Computed values

[r²SCAN+U] K5Ti3F14 in P4/mnc: VBM offset between the two spin channels = 4.44 eV, opposite-spin conduction band edge above the CBM = 0.69 eV
[r²SCAN+U] VSn2CsF8 in P-1, #2: VBM offset between the two spin channels = 0.81 eV, opposite-spin conduction band edge above the CBM = 1.13 eV